First-principles data

- Mn1 Na3 Te6 Ti2 (C2/m): HSE06 calculated band gap 0.60 eV
- CuN3 (cuprous azide) (I41/amd), at 4 GPa: DSH calculated direct gap Eg,dir 2.435 eV; vs observed: CuN3 (I41/a) at ambient pressure: band gap 4.17 eV